{"formula": "SrPtOsO6", "sg": "P312", "xc": "r2SCAN meta-GGA", "effective density of valence states at 300 K [per cm³]": 4.3e+20, "distance to the next valence band of its spin [eV]": 0.16, "distance to the valence top of the other spin [eV]": 0.55}
{"formula": "GdPdSbO6", "sg": "#149", "xc": "r2SCAN meta-GGA", "effective density of valence states at 300 K [per cm³]": 6.3e+20, "distance to the next valence band of its spin [eV]": 0.06, "distance to the valence top of the other spin [eV]": 0.02}
{"formula": "MnP2S6", "sg": "#146", "xc": "r2SCAN+rVV10", "effective density of valence states at 300 K [per cm³]": 2.5e+20, "distance to the next valence band of its spin [eV]": 0.16, "distance to the valence top of the other spin [eV]": 0.02}
{"formula": "U2NpO6", "sg": "#164", "xc": "r2SCAN+U", "effective density of valence states at 300 K [per cm³]": 1.4e+20, "distance to the next valence band of its spin [eV]": 0.18, "distance to the valence top of the other spin [eV]": 2.66}
{"formula": "Rb4ScPu3S8", "sg": "#166", "xc": "r2SCAN+rVV10", "effective density of valence states at 300 K [per cm³]": 1.2e+21, "distance to the next valence band of its spin [eV]": 0.00, "distance to the valence top of the other spin [eV]": 1.80}
{"formula": "RbAm(CO3)2", "sg": "#15", "xc": "r2SCAN meta-GGA", "effective density of valence states at 300 K [per cm³]": 2.8e+20, "distance to the next valence band of its spin [eV]": 0.00, "distance to the valence top of the other spin [eV]": 1.62}
{"formula": "K2LiMnH6", "sg": "#164", "xc": "r2SCAN meta-GGA", "effective density of valence states at 300 K [per cm³]": 2.2e+21, "distance to the next valence band of its spin [eV]": 2.61, "distance to the valence top of the other spin [eV]": 1.35}
{"formula": "double perovskite Ba2EuNbO6", "sg": "#225", "xc": "r2SCAN meta-GGA", "effective density of valence states at 300 K [per cm³]": 1.2e+20, "distance to the next valence band of its spin [eV]": 0.00, "distance to the valence top of the other spin [eV]": 0.79}
{"formula": "Na2Ag2US4", "sg": "#12", "xc": "r2SCAN meta-GGA", "effective density of valence states at 300 K [per cm³]": 1.2e+20, "distance to the next valence band of its spin [eV]": 0.38, "distance to the valence top of the other spin [eV]": 1.02}
{"formula": "KVO(PO4)", "sg": "#33", "xc": "r2SCAN+U", "effective density of valence states at 300 K [per cm³]": 2.8e+20, "distance to the next valence band of its spin [eV]": 0.00, "distance to the valence top of the other spin [eV]": 1.39}
{"formula": "C10H14CoN4O8", "sg": "#2", "xc": "r2SCAN+rVV10", "effective density of valence states at 300 K [per cm³]": 6.9e+20, "distance to the next valence band of its spin [eV]": 0.00, "distance to the valence top of the other spin [eV]": 0.17}
{"formula": "Ag2ZrF7", "sg": "C2/c", "xc": "r2SCAN meta-GGA", "effective density of valence states at 300 K [per cm³]": 2.3e+20, "distance to the next valence band of its spin [eV]": 0.00, "distance to the valence top of the other spin [eV]": 0.14}
{"formula": "La2TcO6", "sg": "P21/c", "xc": "r2SCAN meta-GGA", "effective density of valence states at 300 K [per cm³]": 2.3e+20, "distance to the next valence band of its spin [eV]": 0.00, "distance to the valence top of the other spin [eV]": 1.68}
{"formula": "CuCoMnO4", "sg": "#91", "xc": "r2SCAN+U", "effective density of valence states at 300 K [per cm³]": 1.8e+20, "distance to the next valence band of its spin [eV]": 0.00, "distance to the valence top of the other spin [eV]": 0.43}
{"formula": "Eu(NO3)(OH)2", "sg": "P21", "xc": "r2SCAN+rVV10", "effective density of valence states at 300 K [per cm³]": 2.3e+21, "distance to the next valence band of its spin [eV]": 0.00}
{"formula": "CsAmNb2O7", "sg": "#26", "xc": "r2SCAN meta-GGA", "effective density of valence states at 300 K [per cm³]": 2.5e+20, "distance to the next valence band of its spin [eV]": 0.02, "distance to the valence top of the other spin [eV]": 2.05}
{"formula": "Ra2NpS6", "sg": "P42/nmc", "xc": "r2SCAN+rVV10", "effective density of valence states at 300 K [per cm³]": 1.1e+20, "distance to the next valence band of its spin [eV]": 0.00, "distance to the valence top of the other spin [eV]": 0.23}
{"formula": "K2Na2Eu4Nb2O13", "sg": "C2/c", "xc": "r2SCAN meta-GGA", "effective density of valence states at 300 K [per cm³]": 7.9e+20, "distance to the next valence band of its spin [eV]": 0.00, "distance to the valence top of the other spin [eV]": 0.87}
{"formula": "KNiGa2(PO4)3·2H2O", "sg": "#15", "xc": "r2SCAN+U", "effective density of valence states at 300 K [per cm³]": 1.7e+20, "distance to the next valence band of its spin [eV]": 0.00, "distance to the valence top of the other spin [eV]": 0.14}
{"formula": "Zn2Mn3O8", "sg": "Pmn21", "xc": "r2SCAN+U", "effective density of valence states at 300 K [per cm³]": 2.5e+20, "distance to the next valence band of its spin [eV]": 0.00, "distance to the valence top of the other spin [eV]": 0.28}
{"formula": "InPaV2O8", "sg": "#82", "xc": "r2SCAN meta-GGA", "effective density of valence states at 300 K [per cm³]": 4.5e+19, "distance to the next valence band of its spin [eV]": 0.57, "distance to the valence top of the other spin [eV]": 2.56}
{"formula": "K2Ac2US6", "sg": "#12", "xc": "r2SCAN+rVV10", "effective density of valence states at 300 K [per cm³]": 5.4e+20, "distance to the next valence band of its spin [eV]": 0.07, "distance to the valence top of the other spin [eV]": 1.48}
{"formula": "tetragonal spinel FeCr2O4", "xc": "r2SCAN+U", "effective density of valence states at 300 K [per cm³]": 1.5e+21, "distance to the next valence band of its spin [eV]": 0.00, "distance to the valence top of the other spin [eV]": 1.33}
{"formula": "Ni2Mn3Cr(PO4)6", "sg": "#1", "xc": "r2SCAN+U", "effective density of valence states at 300 K [per cm³]": 1.9e+20, "distance to the next valence band of its spin [eV]": 0.83, "distance to the valence top of the other spin [eV]": 0.28}
{"formula": "In2UBr4Cl2", "sg": "#12", "xc": "r2SCAN+U", "effective density of valence states at 300 K [per cm³]": 1.2e+20, "distance to the next valence band of its spin [eV]": 0.01, "distance to the valence top of the other spin [eV]": 0.33}
{"formula": "NaMn2CrF8", "sg": "Cmmm", "xc": "r2SCAN+U", "effective density of valence states at 300 K [per cm³]": 2.6e+20, "distance to the next valence band of its spin [eV]": 0.26}
{"formula": "Cs3La2NpTe6", "sg": "C2/m", "xc": "r2SCAN+rVV10", "effective density of valence states at 300 K [per cm³]": 2.3e+19, "distance to the next valence band of its spin [eV]": 0.18, "distance to the valence top of the other spin [eV]": 0.68}
{"formula": "NaPtPuO6", "sg": "#163", "xc": "r2SCAN meta-GGA", "effective density of valence states at 300 K [per cm³]": 4.3e+20, "distance to the next valence band of its spin [eV]": 0.00, "distance to the valence top of the other spin [eV]": 0.03}
{"formula": "CeBrCl2", "sg": "#11", "xc": "r2SCAN+U", "effective density of valence states at 300 K [per cm³]": 2.1e+21, "distance to the next valence band of its spin [eV]": 0.00, "distance to the valence top of the other spin [eV]": 0.91}
{"formula": "Rb2HgAcF8", "sg": "P-1", "xc": "r2SCAN meta-GGA", "effective density of valence states at 300 K [per cm³]": 1.1e+21, "distance to the next valence band of its spin [eV]": 0.24, "distance to the valence top of the other spin [eV]": 0.21}
{"formula": "NpVF6", "sg": "#225", "xc": "r2SCAN+U", "effective density of valence states at 300 K [per cm³]": 3.4e+21, "distance to the next valence band of its spin [eV]": 0.00}
{"formula": "CsPuRuO6", "sg": "P-1", "xc": "r2SCAN meta-GGA", "effective density of valence states at 300 K [per cm³]": 1.7e+20, "distance to the next valence band of its spin [eV]": 0.25, "distance to the valence top of the other spin [eV]": 0.29}